Simulation summary

Compound & Space group & measured & Method & Remark & Result \\
\hline
Ba9In3N2 & P-3m1 & - & r²SCAN & - & density 4.95 g/cm³ \\
hafnium scandium strontium oxide glass (Sc/(Hf+Sc+Sr) = 0.3, Sr/(Hf+Sc+Sr) = 0.19) & - & - & r2SCAN+rVV10 & a learned potential made the glass & density 6.896 g/cm³; Young's modulus 117.994 GPa; mean coordination of the cations 6.147; mean bond length 2.202 Å; formation energy -3.685 eV/atom \\
Pr3Si2 & P4/mbm, No. 127 & density 6.044 g/cm³ (X-ray) & r²SCAN & - & density 5.85 g/cm³; energy above competing phases 1 meV/atom; states at Fermi level 0.71 per eV per atom \\
GeNb2N4 & P41212, No. 92 & - & r²SCAN & - & density 6.53 g/cm³; cohesive energy 5.92 eV/atom; states at Fermi level 0.23 per eV per atom \\
WSTe & P2/m, No. 10 & - & r2SCAN+rVV10 & - & density 8.905 g/cm³; mean distance to the nearest neighbour 2.527 Å; lattice constant a 5.713 Å; lattice constant b 3.316 Å; lattice constant c 6.895 Å; β of the conventional cell 101.3 ° \\
Pb4ZnS2Te3 & R3m, No. 160 & - & r²SCAN & - & density 5.931 g/cm³; mean distance to the nearest neighbour 2.821 Å; lattice constant a 4.314 Å; lattice constant c 69.90 Å; mean distance from the Pb site to its 4 nearest neighbours 3.041 Å \\
LiNiSn & P-62m, No. 189 & - & r²SCAN & - & density 6.56 g/cm³; cohesive energy 3.34 eV/atom; states at Fermi level 0.463 per eV per atom \\
Mg3Ni(O2)4 & R-3, No. 148 & - & r2SCAN+U & - & density 3.85 g/cm³; energy above competing phases 73 meV/atom \\